formula	space group	method	magnetization M [Bohr magnetons per atom]
MnNi₂As	P4/mmm	SOGGA11	0.00
Rb3CaCu2F9	C2	r2SCAN+U	0.00